First-principles data

formula, space group, system, theory, result
ZrIrPtNi, Pmmm, -, HSE06, spin polarization near the Fermi level -43.36 %; largest local spin magnetic moment μ_spin 0.891 μB; Poisson's ratio from the Hill-averaged bulk and shear moduli 0.282; longitudinal wave velocity of the polycrystalline aggregate 4.955 km s⁻¹; polycrystalline transverse sound velocity 2.728 km s⁻¹; elastic-constant Debye temperature T_D 366.4 K
Pt2BiTe, P-3m1, -, r²SCAN+rVV10, interband part of Im ε(ω) at a photon energy of 3 eV 13; interband part of Im ε(ω) at a photon energy of 5 eV 7.7
copper chromium iridium oxide (CuCrIrO6), "Cc, no. 9", -, r²SCAN+U, modulus of the Cu atomic spin moment with SO coupling 0.68 μB; modulus of the Cr atomic spin moment with SO coupling 1.66 μB; modulus of the Ir atomic spin moment with SO coupling 0.83 μB
RbGdCdSe3, Cmcm, -, r²SCAN+rVV10, θ_CW -8.1 K
cesium magnesium scandium fluoride (Cs2Mg3ScF12), "R-3m, no. 166", -, r2SCAN, charge-current spin polarization P_j -100 %
Mg8CuZn2, C2/m, -, r2SCAN, ΔE_f -0.03 eV atom⁻¹
B1 CHf, -, "Ag at the Hf position, 1 out of 16", r2SCAN, length of lattice vector a 4.638 angstrom; average distance from the dopant site to its 6 nearest neighbors 2.404 angstrom; relative variation of the volume per atom 0.242 %
iron arsenide (Fe3As2), "P-6m2, no. 187", -, r²SCAN+rVV10, density 7.50 g cm⁻³; atomization energy per atom 4.19 eV atom⁻¹; DOS at the Fermi level 0.494 per eV per atom
C15H12N2O2, "P2_1, no. 4", -, r²SCAN+rVV10, electron mass parallel to the a-axis 6.0 m0; effective electron mass in the b direction 23 m0
Ti2MnSi3, P63/mmc, -, r2SCAN, density of states at the Fermi level 0.60 per eV per atom
intermetallic Mg2TiZn6, "P6/mmm, no. 191", -, r2SCAN, electric field gradient V_zz at Mg -0.60 ×10²¹ V/m²; Mg quadrupolar asymmetry parameter η_Q 0.00; unsigned quadrupole coupling constant (QCC) of Mg 2.87 MHz; highest Mg NQR frequency 0.861 MHz; electric field gradient V_zz at Ti -2.55 ×10²¹ V/m²; Ti quadrupolar asymmetry parameter η_Q 0.00
tantalum phosphide (TaP), "I4_1md, no. 109", uniaxial strain ε = -3.6% along [001], r2SCAN, "ΔE vs. the undeformed cell 15.80 meV/atom; σ (uniaxial, tension positive) -9.224 GPa"
α-Sr2VO4, I4/mmm, -, HSE06, ΔE_f -2.90 eV atom⁻¹
SbSe2Te3Y6, "C2/m, no. 12", -, r²SCAN+rVV10, bulk resistivity times mean free path along the axis where the product is largest 37.8 ×10⁻¹⁶ Ω m²
MnNi2O24P6Ti3, "R3, no. 146", 300 K, r²SCAN+U, Λ_median of heat-carrying phonons 28 nm; median speed of heat-carrying phonons 3.7 km s⁻¹; median heat-carrier lifetime 5.9 ps
B2Cl8CsTl, "R-3, no. 148", -, r²SCAN+rVV10, atomic volume 27.3 Å³/atom